Na4TlF5 (R-3m)
functional: DD-r2SCANH with spin-orbit coupling
calculated energy band gap: 3.77 eV

galena (lead monosulfide) (Fm-3m)
functional: PET-OMat-S (machine-learned potential)
formation energy: -0.55 eV per atom
measured: formation enthalpy -100.4 kJ/mol, or -0.5203 eV/atom (298 K)

Rh8Hg3Zn2Sn3 (Pm-3m)
functional: DFT-r2SCAN
bulk modulus: 177 GPa

Fe6Pd6Pt (R-3)
functional: DFT-PBE
crystallographic density Dx: 10.61 g/cm3
decomposition energy ΔEd (compound minus competing phases): 58 meV/atom
cohesive energy Ec: 4.45 eV per atom
total DOS at the Fermi energy: 0.77 per eV per atom

kalsilite (KAlSiO4) (P63)
functional: G0W0 from r2SCAN
minimum direct band gap Eg (G0W0 on r2SCAN): 8.15 eV
minimum direct gap minus fundamental gap from G0W0 on top of r2SCAN: 0.10 eV

Ba2ZnN2 (I4/mmm)
functional: PBE0@PBE
calculated direct band gap: 1.955 eV

Mg3SbAs (P63mc)
functional: HSE06+D3
calculated Eg^dir: 2.41 eV
crystallographic density Dx: 3.55 g/cm3

Rh3Sb (Pm-3m)
functional: DFT-PBEsol
temperature coefficient of the phonon-limited resistivity at 300 K: 0.37 % per K